Simulation summary

We ran r²SCAN, intrinsic part, bands filled at 300 K on Sn4Bi3 (I-43d) and found that its spin Hall conductivity σSH from the r2SCAN meta-GGA is 1292 ħ/e S/cm and its unconventional spin Hall conductivity (r²SCAN, spin polarisation along the spin flow) is 0 ħ/e S/cm.
We ran r²SCAN, intrinsic part, bands filled at 300 K on Ta18Pt2AlSb3 (P-3) and found that its spin Hall conductivity σSH from the r2SCAN meta-GGA is -1168 ħ/e S/cm and its unconventional spin Hall conductivity (r²SCAN, spin polarisation along the spin flow) is 86 ħ/e S/cm.